{"formula": "SrMgZnF₆", "sg": "No. 163", "xc": "r²SCAN", "highest polar longitudinal optical phonon frequency [1/cm]": 529}
{"formula": "Na₂Bi₂O₂SSe", "sg": "No. 99", "xc": "rVV10", "cell volume per atom [Å3/atom]": 20}
{"formula": "Ti₆TaIn", "sg": "No. 166", "xc": "r²SCAN", "volume-normalized absorption cross section of a small nanosphere in water (400–700 nm) [μm²/μm³]": 13, "volume-normalized absorption cross section of a small nanosphere in water (700–1350 nm) [μm²/μm³]": 5.2}
{"formula": "gadolinium indate", "sg": "No. 185", "case": "at T = 600 K", "xc": "r²SCAN", "100 × F_cubic/F_harmonic at classical thermal displacements": 23, "four-phonon share of heat-carrying phonon scattering in per cent": 8, "tunnelling contribution as a percentage of thermal conductivity": 11}
{"formula": "Cs₂ZnH₄", "sg": "No. 62", "xc": "r²SCAN", "n-type DOS effective mass [m_e]": 1.3, "conduction-band effective DOS at room temperature [cm^-3]": 3.7e+19, "E_CB2 − E_CB1 [eV]": 0.00, "valence-band hole effective mass [m_e]": 3.4, "DOS effective mass m*_DOS (holes) [m_e]": 5.1, "effective density of states in the valence band at room temperature [cm^-3]": 2.9e+20}
{"formula": "Ba₂MgZnAl", "sg": "No. 8", "xc": "r2SCAN+SOC", "DOS within ~0.4 eV of E_F [states/eV per atom]": 0.671, "mixing enthalpy with respect to Immm Ba₂Zn₂Al and Immm Ba₂Mg₂Al [meV atom⁻¹]": 19.49}
{"formula": "Sr₃SbBO₃", "sg": "No. 194", "case": "vacancy on the O sublattice", "xc": "r2SCAN with HSE06 band edges", "E_ZPL (electron capture, initial charge +1) [eV]": 1.96, "Franck-Condon shift d_FC for capture of an electron by a center of charge +1 [eV]": 0.90, "avg. phonon energy (e⁻ capture at q = +1) [meV]": 73, "lower-bound estimate of the Huang–Rhys parameter S for electron trapping in charge state +1": 12.4, "classical NMP barrier (e⁻ capture, initial charge state +1) [eV]": 0.31, "emission peak energy for radiative electron capture in charge state +1 [eV]": 1.05}
{"formula": "Mg2ZnWN4", "sg": "I-42m", "xc": "r²SCAN", "modulus of the zinc nuclear quadrupole coupling e²Qq/h [MHz]": 9.15, "highest ν_NQR(Zn) [MHz]": 2.74, "V_zz at the W nucleus [×10²¹ V/m²]": 5.54, "electric field gradient asymmetry η at the tungsten nucleus": 0.00, "V_zz at the N nucleus [×10²¹ V/m²]": 1.99, "electric field gradient asymmetry η at the nitrogen nucleus": 0.02}